First-principles data

CrTmTeO6 (P-31c)
functional: r2SCAN+U and HSE06
static k value: 11.6

AuKRbAs (P2_1/m), on the lattice of RbKAgAs
functional: r²SCAN
remark: doubtful
static k value: 11.7

ZnS (P4_2/mnm)
functional: GGA-PBEsol
static k value: 8.5
experiment: ZnS (zincblende, F-43m): static permittivity 8.5

NaAg(CN)2 (C2/c)
functional: r²SCAN
static k value: 4.7

ZnCdMgO3 (P-3m1), -3% uniaxial strain along [0001]
functional: GGA-PBEsol
remark: doubtful
static k value: 18.0

scheelite-type RuKO4
functional: PBEsol+U
static k value: 7.2

InCo4CuSe8 (F-43m)
functional: r²SCAN
static k value: 17.6

Zr3N4 (Fd-3m)
functional: r²SCAN
static k value: 88.4
experiment: Zr3N4 (amorphous): static permittivity 36 (film, grown by atomic layer deposition)

ZnCd2Te3 (Cmc2_1)
functional: GGA-PBEsol
remark: doubtful
static k value: 11.4

Rb2SeO4 (Pnma)
functional: r²SCAN
static k value: 6.7

PdRb2F2Br2 (Pmm2)
functional: r²SCAN
static k value: 5.4

MnMg2F6 (P-31m)
functional: r2SCAN+U and HSE06
static k value: 6.1

SnGeSi2 (I-42d)
functional: r²SCAN
static k value: 14.3

SnZn4Se5 (Imm2), +1% biaxial strain in the (001) plane
functional: r²SCAN
static k value: 12.1

NbRb3Se3Te (R3m)
functional: r2SCAN+D3(BJ)
static k value: 7.7

IrPS (P2_13)
functional: GGA-PBEsol
static k value: 17.7